## triclinic MgZn<sub>4</sub>S<sub>4</sub>Te [P1]
DFT-LDA results
unit-cell volume (10 atoms): 209.4 Å³

## CsCr5Te6Se2 [C2/m]
GGA-PBE results
unit-cell volume: 742.6 Å³
number of atoms in the cell: 28
volume per atom: 26.52 Å³

## cubic Sr<sub>2</sub>SnSe<sub>4</sub> [Fd-3m]
r²SCAN+rVV10 results
unit-cell volume (56 atoms): 1776 Å³
volume per atom: 31.71 Å³

## ScGaZnO4 [R3m]
GGA-PBEsol results
unit-cell volume (hexagonal axes, 21 atoms): 236.8 Å³
volume per atom: 11.27 Å³

## cubic TaGe [F-43m]
GGA-PBEsol results
unit-cell volume: 193.0 Å³
number of atoms in the cell: 8
volume per atom: 24.13 Å³

## rhombohedral Y<sub>2</sub>SbP [R-3m]
r²SCAN+rVV10 results
unit-cell volume (hexagonal axes, 12 atoms): 311.0 Å³

## rhombohedral In<sub>2</sub>GaAl<sub>2</sub>P<sub>5</sub> [R3m]
SevenNet-0 (machine-learned potential) results
unit-cell volume (hexagonal axes): 688.6 Å³
number of atoms in the cell: 30
volume per atom: 22.95 Å³

## rhombohedral PbMgC<sub>2</sub>O<sub>6</sub> [R-3]
LDA+U results
unit-cell volume (hexagonal axes): 331.7 Å³
number of atoms in the cell: 30